Calculations on tetragonal strontium nickel molybdate with Boltzmann equation in r2SCAN+U yield a proportion of κ_lat due to intermode phonon tunnelling at room temperature (Boltzmann transport, r²SCAN+U) of 17.00 % and a mean fractional linewidth ⟨Γ/ω⟩ at room temperature from the r2SCAN+U phonon Boltzmann equation of 3.50 %. With r2SCAN meta-GGA, we obtain for BiSrF7 (P21/m) an electron m* at 7° relative to the a–b plane normal of 0.93 m_0, an effective electron mass in the b direction of 1.0 m_0 and an electron effective mass at 7° from the a axis of 1.0 m_0. Calculations on Sr10As6O24S (P-3) with r2SCAN meta-GGA yield a mean Bader atomic volume of strontium of 17.4 Å3, a mean Bader atomic volume of arsenic of 7.7 Å3, a mean Bader atomic volume of oxygen of 16.1 Å3 and a mean Bader atomic volume of sulfur of 37.0 Å3. With DFT (PBEsol), we obtain for Mo5WTa4 (P4/mmm) (remark: without LO-TO splitting) a highest-frequency Γ mode without LO–TO splitting of 258 cm⁻¹. With HSE06 + SOC, we obtain for mobile electrons in Sr4As2O (I4/mmm) a maximum power factor divided by relaxation time at 900 K with a Seebeck coefficient magnitude of at least 100 μV/K of 12 ×10¹⁰ W/(m K² s). With r2SCAN shifted to the HSE06 gap + SOC, we obtain for SrBi2Se4 (R-3m) a RI at 589 nm (polarization ⊥ c) of 4.01 and a refractive index along the c axis at 589 nm of 3.87. Calculations on the Pt_Co defect in AlCo2Si2 (P-3m1) (1 in 12) with r2SCAN+SOC yield a mean density of states in a window of roughly ±0.4 eV centred on E_F of 0.273 states/eV per atom. With r2SCAN meta-GGA, we obtain for Ga6Zn6Mg (P6/mmm) a volume per atom of 16.6 Å3/atom. Calculations on the Nb_Ti defect in Ti2PbO6 (C2/m) with DD-RSH-CAM yield a (+/0) level relative to the valence band maximum of 2.83 eV and a donor ionization energy (+/0) of 0.00 eV. Calculations on As2Te5 (Fdd2) with PET-MAD-S 1.6 (machine-learned potential) (remark: without LO-TO splitting) yield a highest-frequency Γ mode without LO–TO splitting of 213 cm⁻¹. With DFT (PBEsol), we obtain for SnPbNa2Cl6 (R3) (-3% uniaxial strain along [0001], other dimensions held) a static relative permittivity of 17.6. With r2SCAN meta-GGA, we obtain for CaYAu3 (Cmcm) an absorption cross section per unit volume of a small sphere in water from 400 to 700 nm of 31 μm²/μm³ and an absorption cross section per unit volume of a small sphere in water from 700 to 1350 nm of 6.1 μm²/μm³. Calculations on HgNa2Cs3F9 (P-3m1) with r2SCAN meta-GGA yield a net spin moment of 0.13 μ_B/atom. With r2SCAN meta-GGA, we obtain for AlGa3Sr2 (Fmmm) an EFG V_zz (Al) of 1.37 ×10²¹ V/m², an EFG asymmetry parameter η at the Al site of 0.05, an abs(C_Q) for Al of 4.86 MHz and a highest nuclear quadrupole resonance frequency of aluminum of 1.46 MHz. With DFT-LDA, we obtain for PbFCl-type LaSeF (P4/nmm) a m_h* (harmonic average over directions) of 0.443 m_0, a VRH shear modulus G of 46.00 GPa, a Young's modulus (Voigt–Reuss–Hill average) of 119.5 GPa, a stiffness matrix element C11 of 158.6 GPa and a stiffness matrix element C12 of 68.84 GPa. Calculations on Zn2Co3Mn (Cmmm) with r2SCAN meta-GGA yield a μ_Mn of 3.25 μB. Calculations on RbHSO4 (rubidium hydrogen sulphate) (P21/c) with r2SCAN meta-GGA yield a H–O nearest-neighbor distance of 1.01 angstrom, a S–O nearest-neighbor distance of 1.45 angstrom and a Rb–O nearest-neighbor distance of 2.91 angstrom. With r2SCAN+rVV10, we obtain for SnNpTlCl6 (P-31c) a formation energy relative to the convex hull of 92 meV/atom, a cohesive energy of the solid of 3.79 eV atom⁻¹, a calculated density of 4.32 g/cm3 and a SOC-corrected formation energy of -1.668 eV atom⁻¹. With r2SCAN meta-GGA, we obtain for NbInMg2N4 (Pmn21) a powder d_eff of 5.94 pm/V, a maximum SHG coefficient d for parallel pump and harmonic polarizations of 7.65 pm/V and a Miller's delta of 0.068 pm/V. With r2SCAN meta-GGA, we obtain for the (110) surface of V6InGa (Pm-3) a work function of 3.69 eV. With HSE06 hybrid DFT, we obtain for the (110) surface of Fe5Si (P4/mmm) (7.9 Å film) a mean density of states in a window of roughly ±0.2 eV centred on E_F of 0.269 states/eV per atom, a spin polarisation of the electronic states near the Fermi level of -14.49 % and a maximum site-projected spin moment of 3.236 μB. Calculations on mobile electrons in Rh3HfB (Pm-3m) with HSE06 + SOC yield a Seebeck coefficient S at room temperature and doping concentration 1e+19 cm⁻³ of -148 μV K⁻¹ and a Seebeck coefficient S at room temperature and doping concentration 1e+20 cm⁻³ of -51 μV K⁻¹. With r2SCAN meta-GGA, we obtain for IrRhNiCr (Pmm2) a color coordinate L* of 86, a CIELAB red-green coordinate a* of 0.00, a CIELAB yellow-blue coordinate b* of 2 and a CIE 1976 a,b chroma of 2. Calculations on a vanadium-on-zirconium substitution in ZrHf2S3Se3 (R3) (1 in 4) with MACE-MPA-0 (machine-learned potential) (remark: doubtful: it includes the strain energy of another functional's geometry) yield an energy of substitution of 2.44 eV.